DFT results

1. CsSCN in Pnma: r2SCAN+rVV10 cell volume V 407.0 Å³, number of atoms in the cell 16
2. chalcostibite CuSbS2: PBEsol unit cell volume 320.0 Å³, number of atoms in the cell 16, volume per atom 20.00 Å³
3. zircon-type ScPO4 in I41/amd: r2SCAN conventional cell volume 251.8 Å³, number of atoms in the cell 24, volume per atom 10.49 Å³
4. Ti2CoCu intermetallic in Pm: PBE unit cell volume 55.24 Å³, number of formula units Z 1
5. vanadium molybdenum oxide (V3MoO6) in R3: r2SCAN+D3(BJ) (remark: doubtful) unit-cell volume (hexagonal axes, Z = 3) 303.1 Å³
6. scandium tungsten carbide (ScW2C3) in R-3m: r2SCAN unit cell volume (hexagonal axes, Z = 3) 193.7 Å³
7. AgSbSn2 in P4/mmm: PET-OMat-S (machine-learned potential) unit cell volume (Z = 1) 99.87 Å³, volume per atom 24.97 Å³
8. GeSi3C3Sn in Cm: r2SCAN unit cell volume 221.2 Å³, number of atoms in the cell 16, volume per atom 13.83 Å³
9. WSSe in P-3m1: GFN1-xTB (tight binding) unit cell volume (Z = 4) 214.4 Å³, volume per atom 17.86 Å³
10. NiBi3 in Pnma: r2SCAN+rVV10 cell volume 417.8 Å³, number of formula units Z 4
11. RhPtTi2 in P4/mmm: SevenNet-l3i5 (machine-learned potential) cell volume (Z = 1) 62.48 Å³
12. ScPb2NbO6 in P4/mmm: PET-OMat-S (machine-learned potential) cell volume V (Z = 1) 138.9 Å³
13. ordered Ba0.75Sr0.25F2 in I4/mmm: r2SCAN unit-cell volume (24 atoms) 452.4 Å³
14. Ti3Mg2 intermetallic in R-3m: PBEsol volume of the unit cell (hexagonal axes) 273.9 Å³, number of formula units Z 3
15. WSBr4 in P-1: PET-OMat-S+D3(BJ) (machine-learned potential) cell volume V (Z = 2) 342.0 Å³, volume per atom 28.50 Å³
16. barium iridium telluride (BaIrTe3) in Pnma: r2SCAN unit cell volume (20 atoms) 613.2 Å³
17. SrAu3Ga5 intermetallic in Cmcm: r2SCAN unit cell volume 731.5 Å³, number of atoms in the cell 36
18. MgHgO10 in C2/m: PBEsol cell volume 268.2 Å³, number of formula units Z 2
19. lanthanum scandium nitride (LaSc2N3) in P63/mmc: r2SCAN cell volume (Z = 2) 197.9 Å³
20. barium zirconium tantalum oxide (Ba2ZrTaO6) in Fm-3m: HSE06 unit-cell volume 566.4 Å³, number of atoms in the cell 40, volume per atom 14.16 Å³
21. tin silicide (SnSi11) in P1: PBEsol cell volume V 253.3 Å³, number of atoms in the cell 12
22. V6Ni3Pt intermetallic in Amm2: r2SCAN unit cell volume (20 atoms) 249.9 Å³
23. AlW5 intermetallic in C2/m: HSE12s conventional cell volume 186.9 Å³, number of formula units Z 2
24. ordered W0.5Mo0.5Se2 in Cm: rev-vdW-DF2 unit-cell volume (12 atoms) 246.8 Å³